Computed values

According to DFT (r2SCAN), FeMnV<sub>2</sub> [P4/mmm, No. 123] has a shear modulus of 97.0 GPa, a Young's modulus E of 225 GPa, a Poisson's coefficient ν of 0.16, a mass density of 6.67 g cm⁻³, a K of 111 GPa and an A^U of 0.00.

At the DFT (r2SCAN) level, Ni<sub>2</sub>AcLaSb<sub>2</sub> [P-3m1, No. 164] shows a L* value of 70, a CIELAB a* (+ red, − green) of 2, a CIELAB yellow-blue coordinate b* of 8 and a C*<sub>ab</sub> of 9.

At the r2SCAN+rVV10 level, a cubic CaSe(100)/tetragonal Ba<sub>2</sub>ZnN<sub>2</sub>(001) junction shows an ideal work of separation (W<sub>sep</sub>) of 1.04 J/m^2, a shortest distance across the interface of 2.63 Å and an interface dipole Δ of 2.85 eV.

According to DFT (r2SCAN), CdAg<sub>2</sub>GeS<sub>4</sub> [Pmn2<sub>1</sub>, No. 31] has an ω<sub>LO</sub>,max of 402 1/cm.

According to r2SCAN+rVV10 with HSE06 band edges, cubic CdSe(110) on top of orthorhombic RuSb<sub>2</sub>(110), coincidence cell 2 has a valence band lineup (CdSe measured from RuSb<sub>2</sub>) of -0.750 eV and a conduction band lineup (CdSe measured from RuSb<sub>2</sub>) of 0.119 eV.

At the DFT (r2SCAN) level, PtAgTeO<sub>6</sub> [C2/c, No. 15] shows an Ag RMS displacement per axis at 298 K of 0.082 Å, a Pt RMS displacement per axis at 298 K of 0.065 Å, a Te RMS displacement per axis at 298 K of 0.066 Å and an O RMS displacement per axis at 298 K of 0.087 Å.

At the Ziman's formula (on r2SCAN's electron-phonon coupling, with PBEsol's spin-orbit correction) level, Sn<sub>2</sub>Ni<sub>2</sub>TiSc [R3m, No. 160] shows a d ln ρ<sub>e</sub>-ph/dT at room temperature (r2SCAN, SOC-corrected where applicable) of 0.372 % per K.

According to hybrid DFT (HSE06), an O vacancy defect in WLu<sub>2</sub>O<sub>6</sub> [P2<sub>1</sub>2<sub>1</sub>2<sub>1</sub>, No. 19] (Wyckoff position 4a (0.09, 0.84, 0.03)) (remark: further charges may be stable) has a transition level (0/+2) above E<sub>v</sub> of 3.90 eV, a transition level (0/+2) below E<sub>c</sub> of 1.06 eV, an acceptor level (−1/0) above E<sub>v</sub> of 4.58 eV and an acceptor level (−1/0) below E<sub>c</sub> of 0.38 eV.

According to hybrid DFT (HSE06), tetragonal Cd₄TeSeS₂ [I4̄2m] has a calculated minimum direct band gap of 1.56 eV, a mass density of 5.23 g cm⁻³ and a ΔE vs. competing phases of 27 meV atom⁻¹.

At the r2SCAN+U shifted to the HSE06 gap level, monoclinic CaMn(PO₄)₂ [C2/m] shows an absorption threshold for vertical transitions at α = 1 μm⁻¹ of 3.21 eV, a calculated absorption edge offset above E<sub>g</sub> of 0.12 eV, an absorption threshold for vertical transitions at α = 10 μm⁻¹ of 3.53 eV, an absorption coefficient at 589 nm from direct transitions of 0.00 per μm and a theoretical maximum power conversion efficiency of a 0.5 μm thick solar cell from direct absorption of 2.8 %.

At the DFT (r2SCAN) level, Au<sub>2</sub>Sr<sub>5</sub>O<sub>7</sub> [C2/m, No. 12] shows a volume per atom of 16.4 Å3/atom.

According to a dielectric-dependent hybrid with spin–orbit coupling, the β-(In<sub>x</sub>Ga<sub>1−x</sub>)<sub>2</sub>O<sub>3</sub> (x = 0.125)/β-Al<sub>0.75</sub>In<sub>0.5</sub>Ga<sub>0.75</sub>O<sub>3</sub> heterojunction on β-Ga<sub>2</sub>O<sub>3</sub>(010) has a conduction band lineup (β-Al<sub>0.75</sub>In<sub>0.5</sub>Ga<sub>0.75</sub>O<sub>3</sub> measured from β-In<sub>0.25</sub>Ga<sub>1.75</sub>O<sub>3</sub>) of 0.190 eV, a calculated band gap E<sub>g</sub> of β-In<sub>0.25</sub>Ga<sub>1.75</sub>O<sub>3</sub> of 4.846 eV and a calculated band gap E<sub>g</sub> of β-Al<sub>0.75</sub>In<sub>0.5</sub>Ga<sub>0.75</sub>O<sub>3</sub> of 4.960 eV.

According to DFT (r2SCAN), Fr2OsBrClF4 [Fmm2] has an electron effective mass for density of states calculations of 15 mₑ, a N<sub>c</sub> at room temperature of 1.4e+21 cm⁻³, an energy separation to the next conduction band of the same spin of 0.34 eV, a hole effective mass m<sub>h</sub>* of 13 mₑ, a hole DOS effective mass of 7.2 mₑ and a N<sub>v</sub> at room temperature of 4.8e+20 cm⁻³.

At the r2SCAN+rVV10 with HSE06 band edges level, Si on N's site in PtN2S2 [C2/m] (in equilibrium with the phases into which the crystal would decompose) shows an energy of formation for net charge +3 with the electron chemical potential at the VBM of 4.63 eV, an energy of formation for net charge +2 with the electron chemical potential at the VBM of 4.68 eV, an energy of formation for net charge +1 with the electron chemical potential at the VBM of 4.34 eV, an energy of formation for net charge 0 with the electron chemical potential at the VBM of 6.24 eV and an energy of formation for net charge -1 with the electron chemical potential at the VBM of 8.35 eV.

According to hybrid DFT (HSE06), GaLi<sub>2</sub>H<sub>5</sub> [I4<sub>1</sub>/amd, No. 141] has a calculated bandgap energy of 4.62 eV.

According to r2SCAN+D3(BJ)-ATM, KAl2F7 [Cmmm] (remark: doubtful: it includes the strain energy of another functional's geometry) has a ΔE<sub>f</sub> of -3.61 eV per atom.